[DFT-PBE] Mg2SiO4 (Fd-3m): unit cell volume (Z = 8) = 541.2 Å³
[PET-OMat-S (machine-learned potential)] hexagonal Si₃P₄ (P6₃/m): unit cell volume = 304.9 Å³, number of formula units Z = 2, volume per atom = 21.78 Å³
[SevenNet-l3i5 (machine-learned potential)] triclinic K₂Sb₂SSe₃ (P1): unit cell volume = 273.9 Å³, number of atoms in the cell = 8
[r²SCAN+rVV10] Mg2CoSn (P63/mmc): unit cell volume = 143.3 Å³, number of atoms in the cell = 8